## TiMo3S6Te2 (P3m1)
rVV10 results
wavenumber of the lowest-lying optical phonon at the Brillouin zone centre (negative if imaginary): 15.92 cm⁻¹

## Ga5AlP4Sb2 (Pmm2)
DFT (PBEsol) results
wavenumber of the lowest-lying optical phonon at the Brillouin zone centre (negative if imaginary): 48.45 cm⁻¹